DFT results

According to LDA, CdSnSSe (P2/m, #10) has a unit-cell volume of 178.6 Å³ and a number of atoms in the cell of 8.